Computed values

Compound	Space group	Functional	Result
ZrSi2N4	R-3	r²SCAN	unit-cell volume (hexagonal axes) 1520 Å³; number of atoms in the cell 126; volume per atom 12.06 Å³
Au	-	EAM (force field)	volume of the unit cell 67.92 Å³; number of atoms in the cell 4; volume per atom 16.98 Å³
hexagonal close-packed Ta	-	PBE	volume of the conventional unit cell (2 atoms) 37.29 Å³; volume per atom 18.64 Å³
NaAlSi3O8	P-4	r²SCAN	unit cell volume 180.7 Å³; number of formula units Z 1; volume per atom 13.90 Å³
Tl<sub>4</sub>SnS<sub>3</sub>	Cc, monoclinic	r2SCAN+rVV10	volume of the conventional unit cell 1775 Å³; number of formula units Z 8
Hg<sub>3</sub>Cd<sub>2</sub>Te<sub>5</sub>	R-3m, rhombohedral	PBEsol	volume of the conventional unit cell (hexagonal axes) 815.3 Å³; number of formula units Z 3
CaTi2O5	Pmmn	r²SCAN	cell volume (16 atoms) 205.1 Å³; volume per atom 12.82 Å³
CaMnC	P4<sub>2</sub>/nnm, tetragonal	r²SCAN	volume of the conventional unit cell (12 atoms) 209.6 Å³
CaTiGa	P4/nmm, tetragonal	PET-MAD-S 1.6 (machine-learned potential)	unit-cell volume (6 atoms) 137.8 Å³
Fe<sub>4</sub>CoMn<sub>3</sub>B<sub>4</sub>	Amm2, orthorhombic	r²SCAN	conventional cell volume 225.3 Å³; number of atoms in the cell 24
ZrNbTe<sub>4</sub>	C2/m, monoclinic	r2SCAN+rVV10	cell volume V 346.6 Å³; number of formula units Z 2; volume per atom 28.88 Å³
SiGeO<sub>4</sub>	P2<sub>1</sub>, monoclinic	SevenNet-0 (machine-learned potential)	unit cell volume 194.4 Å³; number of formula units Z 2; volume per atom 16.20 Å³